DFT results

r2SCAN+rVV10 gives Sr4AuAg3 [Pmm2] a conventional cell volume of 242.8 Å³, a number of formula units Z of 1 and a volume per atom of 30.35 Å³. vdW-DF3-opt2 predicts that NaCdPS4 [I-4] has a conventional cell volume of 367.0 Å³, a number of formula units Z of 2 and a volume per atom of 26.21 Å³. PBEsol predicts that CuAgC4N6 [Amm2] has a conventional cell volume (48 atoms) of 676.6 Å³. r2SCAN gives ordered Hf0.5Ti0.5TaSi2 [Pmm2] a conventional cell volume (8 atoms) of 128.8 Å³. PBEsol predicts that Au2CdSiS4 [Pmn21] has a conventional cell volume of 343.2 Å³ and a number of atoms in the cell of 16. r2SCAN gives Ag2Pt2Ga [Immm] a conventional cell volume of 174.6 Å³ and a number of atoms in the cell of 10. LAK gives SiGe7 [P3m1] a conventional cell volume of 189.6 Å³ and a number of formula units Z of 1. PBEsol gives Li3ReO4 [I-42m] a conventional cell volume (16 atoms) of 173.4 Å³ and a volume per atom of 10.84 Å³. PBEsol predicts that Rb2CaSn2Se4 [C2/m] has a conventional cell volume of 559.4 Å³ and a number of atoms in the cell of 18. r2SCAN+D3(BJ)-ATM gives HfSiO4 (hafnium(IV) silicate) [I41/amd] a conventional cell volume of 257.6 Å³ and a number of formula units Z of 4. rev-vdW-DF2 gives 3R-MoS2 [R3m] a conventional cell volume (hexagonal axes, 9 atoms) of 160.0 Å³. PBE+D3 predicts that ZnSnN2 (zinc tin nitride) [P-4m2] has a conventional cell volume (Z = 1) of 55.80 Å³. PBE gives Cs2LiSbS4 [Fddd] a conventional cell volume of 2226 Å³, a number of formula units Z of 8 and a volume per atom of 34.78 Å³. r2SCAN+U gives Mg6Ni4Mn5O20 [C2] a conventional cell volume (70 atoms) of 718.2 Å³. r2SCAN predicts that ScRu3Al2 [P-3m1] has a conventional cell volume (12 atoms) of 171.1 Å³. MACE-MPA-0 (machine-learned potential) predicts that Pt2Ti3Al5 [P4/mmm] has a conventional cell volume (Z = 1) of 154.8 Å³. r2SCAN predicts that HfAl [R-3m] has a conventional cell volume (hexagonal axes, 60 atoms) of 1108 Å³. PET-OMat-S (machine-learned potential) gives Mg3HfPd4 [P4/mmm] a conventional cell volume of 135.4 Å³ and a number of atoms in the cell of 8. PET-OMAD-S (machine-learned potential) predicts that Cu12Ga3Ge [Fmm2] has a conventional cell volume (Z = 4) of 771.3 Å³. PBEsol predicts that WC-type VN [P-6m2] has a conventional cell volume (Z = 1) of 16.85 Å³. r2SCAN+rVV10 predicts that Ba5Bi2O2 [Pnma] has a conventional cell volume (Z = 4) of 1275 Å³ and a volume per atom of 35.41 Å³. HSE06 predicts that Mg2YZn3 [P4/mmm] has a conventional cell volume of 117.8 Å³ and a number of formula units Z of 1. PBEsol predicts that cubic perovskite yttrium monoaluminate has a conventional cell volume (Z = 1) of 49.65 Å³ and a volume per atom of 9.931 Å³. r2SCAN gives HfCrB4 [Cmmm] a conventional cell volume (24 atoms) of 213.1 Å³ and a volume per atom of 8.880 Å³. r2SCAN+D3(BJ) predicts that FrScSe2 [P63/mmc] has a conventional cell volume of 235.9 Å³ and a number of formula units Z of 2. PET-MAD-S 1.6 (machine-learned potential) predicts that Ta2Si [I4/mcm] has a conventional cell volume (12 atoms) of 191.5 Å³ and a volume per atom of 15.96 Å³. PET-OMat-S (machine-learned potential) gives CoCu5 [Cmmm] a conventional cell volume of 139.8 Å³, a number of formula units Z of 2 and a volume per atom of 11.65 Å³. PBE gives KTiOTe [Pmm2] a conventional cell volume (Z = 1) of 110.2 Å³. HSE06 gives MnAl2SnO6 [R3] a conventional cell volume (hexagonal axes) of 297.8 Å³ and a number of atoms in the cell of 30. LDA gives Sr2MnRePb4 [I-4m2] a conventional cell volume (16 atoms) of 428.8 Å³. r2SCAN gives Sr4Bi3SbO14 [C2/m] a conventional cell volume (Z = 2) of 653.5 Å³ and a volume per atom of 14.85 Å³. r2SCAN+D3(BJ) gives SnWO5 [I4mm] a conventional cell volume of 257.5 Å³ and a number of atoms in the cell of 14.